DFT results

Task: estimate the PET-OMAD-S (machine-learned potential) result for ordered Li0.5Na0.5PbCl3 in #146 (R3 order with 12% unlike pairs).
Answer: energy relative to the R3 ordering with 100% unlike pairs 27.33 meV/atom